Calculated properties

wurtzite-stannite ZnCu2SiSe4, H interstitial | r2SCAN, against HSE06's band edges | donor level below the CBM: 1.01 eV | acceptor energy level E_A measured from the top of the valence band: 0.67 eV | depth of the deepest CTL from the closest band edge: 0.67 eV | formation energy of H_i⁺ at the VBM: 1.25 eV
BeSiAs2 (space group P21), H interstitial | r2SCAN, against HSE06's band edges | donor level below the CBM: 0.82 eV | acceptor energy level E_A measured from the top of the valence band: 0.59 eV | depth of the deepest CTL from the closest band edge: 0.59 eV | formation energy of H_i⁺ at the VBM: 1.48 eV
WZn2O4 (space group C2/c), Li on the Zn site | r2SCAN, against HSE06's band edges | donor level below the CBM: 0.98 eV | depth of the deepest CTL from the closest band edge: 0.89 eV | acceptor energy level E_A measured from the top of the valence band: 0.89 eV | classical carrier capture barrier ΔE_b: 0.07 eV | acceptor-related emission peak energy: 0.43 eV
Sr12Al14O33 (space group I-4), Fe on Al's site | r2SCAN, against HSE06's band edges | donor level below the CBM: 2.01 eV | acceptor energy level E_A measured from the top of the valence band: 2.74 eV | depth of the deepest CTL from the closest band edge: 0.83 eV | classical carrier capture barrier ΔE_b: 0.01 eV
ZnTe (space group P6422), Li interstitial | a hydrogen-like model (on r2SCAN+rVV10's band mass) (remark: a hydrogen-like estimate) | donor level below the CBM: 0.01 eV | depth of the deepest CTL from the closest band edge: 0.01 eV
chalcopyrite MgGeAs2, Ir on the Ge site | r2SCAN, against HSE06's band edges | donor level below the CBM: 0.81 eV | acceptor energy level E_A measured from the top of the valence band: 1.09 eV | depth of the deepest CTL from the closest band edge: 0.69 eV
BiLaO3 (space group R3c), Be interstitial | r2SCAN, against HSE06's band edges | donor level below the CBM: 1.69 eV | acceptor energy level E_A measured from the top of the valence band: 3.09 eV | depth of the deepest CTL from the closest band edge: 1.96 eV
InAl3Sb4 (space group I-42m), interstitial H | r2SCAN, against HSE06's band edges | donor level below the CBM: 0.98 eV | acceptor energy level E_A measured from the top of the valence band: 0.62 eV | depth of the deepest CTL from the closest band edge: 0.62 eV | formation energy of H_i⁺ at the VBM: 1.33 eV
CdHgSe2 (space group P-4m2), Cu interstitial | a hydrogen-like model (on r2SCAN+rVV10's band mass) (remark: a hydrogen-like estimate) | donor level below the CBM: 0.00 eV | depth of the deepest CTL from the closest band edge: 0.00 eV
M'-TaYO4, Co on the Y site | r2SCAN, against HSE06's band edges | donor level below the CBM: 4.73 eV | acceptor energy level E_A measured from the top of the valence band: 2.07 eV | depth of the deepest CTL from the closest band edge: 2.07 eV
Sb3AsTe6 (space group P21/m), K interstitial | a hydrogen-like model (on r2SCAN+rVV10's band mass) (remark: a hydrogen-like estimate) | donor level below the CBM: 0.00 eV | depth of the deepest CTL from the closest band edge: 0.00 eV
In4GeS4 (space group Pa-3), Ga interstitial | a hydrogen-like model (on r2SCAN's band mass) (remark: a hydrogen-like estimate) | donor level below the CBM: 0.02 eV
Al2Zn2Se5 (space group Cc), As on the Se site | r2SCAN, against HSE06's band edges | donor level below the CBM: 2.11 eV | acceptor energy level E_A measured from the top of the valence band: 1.35 eV | depth of the deepest CTL from the closest band edge: 1.35 eV | defect luminescence band maximum: 1.03 eV | classical carrier capture barrier ΔE_b: 0.45 eV
MgCdGe2As4 (space group I-4), interstitial Ag | a hydrogen-like model (on r2SCAN+rVV10's band mass) (remark: a hydrogen-like estimate) | donor level below the CBM: 0.01 eV | depth of the deepest CTL from the closest band edge: 0.01 eV
Mg3Se2S (space group Cc), Cu on the Mg site | r2SCAN+rVV10, against HSE06's band edges | donor level below the CBM: 3.30 eV | acceptor energy level E_A measured from the top of the valence band: 1.69 eV | depth of the deepest CTL from the closest band edge: 1.69 eV
Sc6Ba5O14 (space group Cmc21), Na on the Sc site | r2SCAN, against HSE06's band edges | donor level below the CBM: 3.90 eV | acceptor energy level E_A measured from the top of the valence band: 1.98 eV | depth of the deepest CTL from the closest band edge: 1.98 eV
O1-NiO2 (space group P-3m1), Bi on the Ni site | r2SCAN+rVV10, against HSE06's band edges | donor level below the CBM: 0.27 eV | depth of the deepest CTL from the closest band edge: 0.27 eV | defect luminescence band maximum: 1.92 eV | classical carrier capture barrier ΔE_b: 3.19 eV
LaYO2(O2) (space group Cm), Li on Y's site | r2SCAN, against HSE06's band edges | donor level below the CBM: 4.83 eV | depth of the deepest CTL from the closest band edge: 1.80 eV
lonsdaleite Si, H interstitial | r2SCAN, against HSE06's band edges | donor level below the CBM: 0.48 eV | depth of the deepest CTL from the closest band edge: 0.48 eV | acceptor energy level E_A measured from the top of the valence band: 0.49 eV | formation energy of H_i⁺ at the VBM: 1.78 eV
PtS (space group P42/m), interstitial P | a hydrogen-like model (on r2SCAN's band mass) (remark: a hydrogen-like estimate) | donor level below the CBM: 0.04 eV
CaBaSi (space group Pnma), C interstitial | r2SCAN, against HSE06's band edges | donor level below the CBM: 0.18 eV | acceptor energy level E_A measured from the top of the valence band: 0.49 eV | depth of the deepest CTL from the closest band edge: 0.18 eV
SnTa2O6 (space group C2/c), interstitial Cu | r2SCAN, against HSE06's band edges (remark: with a trapped carrier that spread in a larger cell) | donor level below the CBM: 0.15 eV
calciotantite (Ta4CaO11), Zr on the Ta site | r2SCAN, against HSE06's band edges | donor level below the CBM: 3.79 eV | depth of the deepest CTL from the closest band edge: 1.32 eV | acceptor energy level E_A measured from the top of the valence band: 1.32 eV
beta-Zn2V2O7 (space group C2/m), Si on V's site | r2SCAN, against HSE06's band edges | donor level below the CBM: 2.89 eV | depth of the deepest CTL from the closest band edge: 0.73 eV | acceptor energy level E_A measured from the top of the valence band: 0.73 eV | classical carrier capture barrier ΔE_b: 0.67 eV | acceptor-related emission peak energy: 1.74 eV